[hybrid DFT (HSE06)] cubic Rb4PbU3S12 (Im-3m, no. 229): theoretical band-gap energy (incl. SOC) = 0.83 eV
[DFT (r2SCAN)] tetragonal Cu9Au2Zn (P4/mmm, no. 123): theoretical band-gap energy (incl. SOC) = 0.00 eV
[hybrid DFT (HSE06)] Ba2SnSb2 (Immm): theoretical band-gap energy (incl. SOC) = 0.00 eV
[DFT (r2SCAN)] CaPt2In7 (I4/mmm): theoretical band-gap energy (incl. SOC) = 0.00 eV